DFT results

FeMgNiO6Ru (space group No. 146) by DFT-r2SCAN => gain of the lowest order found, collinear or not, over the try's own 0.0 meV per magnetic atom, gain of a non-collinear order with the crystal held 0.0 meV per magnetic atom, gain of a non-collinear order over the lowest collinear one 0.0 meV per magnetic atom, gain of a non-coplanar order over the lowest flat or collinear one 0.0 meV per magnetic atom, lead of the lowest order, collinear or not, over parallel spins 182 meV per magnetic atom, magnetisation with spins free to turn 0.00 T